First-principles data

We ran r2SCAN shifted to the HSE06 gap on hexagonal RbLiRuO4 in P6_3 and found that its ordinary refractive index at 589 nm is 1.94 and its refractive index n_c at 589 nm is 1.98.
When rhombohedral TlTbS2 in R-3m is calculated with r2SCAN+rVV10 shifted to the HSE06 gap, the ordinary refractive index at 589 nm is 2.73 and the refractive index n_c at 589 nm is 2.82.
We ran r2SCAN+rVV10 shifted to the HSE06 gap on monoclinic (H3O)2C2O2N8 in C2/m and found that its b-axis refractive index at 589 nm is 1.47, its 589 nm index of refraction with vibration direction nearly normal to (001) is 2.00 and its n (λ = 589 nm, E at 9° to a) is 2.04.
We ran r2SCAN+rVV10 shifted to the HSE06 gap on orthorhombic K4Nb2S11 in Pca2_1 and found that its n (E ∥ a, λ = 589 nm) is 2.49, its b-axis refractive index at 589 nm is 2.52 and its refractive index n_c at 589 nm is 2.59.
When triclinic BaGa2SiS6 in P1 is calculated with r2SCAN shifted to the HSE06 gap, the n (λ = 589 nm, E at 22° to a) is 2.34, the n(589 nm) at 43° from c is 2.35 and the refractive index at 589 nm for light polarized at 48° to b is 2.39.
When monoclinic PbVBr4 in C2/m is calculated with r2SCAN+U+rVV10 shifted to the HSE06 gap, the n (λ = 589 nm, E at 23° to a) is 2.10, the b-axis refractive index at 589 nm is 2.18 and the n(589 nm) at 11° from c is 2.27.
We ran r2SCAN shifted to the HSE06 gap on tetragonal Li2PdH4 in I4/mmm and found that its ordinary refractive index at 589 nm is 2.19 and its refractive index n_c at 589 nm is 2.18.
We ran r2SCAN shifted to the HSE06 gap on monoclinic NaPbTaO5 in C2/c and found that its n (λ = 589 nm, E at 3° to a) is 2.15, its b-axis refractive index at 589 nm is 2.22 and its 589 nm index of refraction with vibration direction nearly normal to (001) is 2.30.
We ran r2SCAN+rVV10 shifted to the HSE06 gap on trigonal RbAgZrBr6 in P-31c and found that its ordinary refractive index at 589 nm is 1.98 and its refractive index n_c at 589 nm is 1.92.
When trigonal Cs3Er(AsO4)2 in P-3m1 is calculated with r2SCAN shifted to the HSE06 gap, the ordinary refractive index at 589 nm is 1.73 and the refractive index n_c at 589 nm is 1.72.
When tetragonal Rb3TlF6 in I4/mmm is calculated with r2SCAN shifted to the HSE06 gap, the ordinary refractive index at 589 nm is 1.45 and the refractive index n_c at 589 nm is 1.44.
We ran r2SCAN shifted to the HSE06 gap on orthorhombic LiY2MnS5 in Cmc2_1 and found that its n (E ∥ a, λ = 589 nm) is 2.60, its b-axis refractive index at 589 nm is 2.54 and its refractive index n_c at 589 nm is 3.26.
When monoclinic Sr2PbMnBr8 in P2/m is calculated with r2SCAN+U+rVV10 shifted to the HSE06 gap, the n (λ = 589 nm, E at 40° to a) is 1.92, the n(589 nm) at 40° from c is 1.96 and the b-axis refractive index at 589 nm is 2.01.
When monoclinic Rb2La2USe6 in C2/m is calculated with r2SCAN+rVV10 shifted to the HSE06 gap, the refractive index n for 589 nm light polarised normal to (001) is 2.06, the n (λ = 589 nm, E at 21° to a) is 2.25 and the refractive index at 589 nm for light polarized at 21° to b is 2.25.
When monoclinic FrSeO2F in P2_1/m is calculated with r2SCAN shifted to the HSE06 gap, the n(589 nm) at 23° from c is 1.57, the n (λ = 589 nm, E at 39° to a) is 1.65 and the b-axis refractive index at 589 nm is 1.73.
We ran r2SCAN+rVV10 shifted to the HSE06 gap on tetragonal RbLiHgTe2 in I-4m2 and found that its ordinary refractive index at 589 nm is 3.10 and its refractive index n_c at 589 nm is 3.01.
When trigonal KAgReCl6 in P-31c is calculated with r2SCAN+rVV10 shifted to the HSE06 gap, the ordinary refractive index at 589 nm is 1.96 and the refractive index n_c at 589 nm is 1.87.
When Cu2ZrTeSe2 in C2/m is calculated with r2SCAN shifted to the HSE06 gap, the n (λ = 589 nm, E at 39° to a) is 3.66, the b-axis refractive index at 589 nm is 4.03 and the n(589 nm) at 32° from c is 4.82.
When monoclinic NaGdIn2Br6 in C2 is calculated with r2SCAN+rVV10 shifted to the HSE06 gap, the n(589 nm) at 32° from c is 1.94, the n (λ = 589 nm, E at 49° to a) is 1.98 and the b-axis refractive index at 589 nm is 2.00.
We ran r2SCAN+rVV10 shifted to the HSE06 gap on trigonal CaPbMgCl6 in P-31c and found that its ordinary refractive index at 589 nm is 1.88 and its refractive index n_c at 589 nm is 1.86.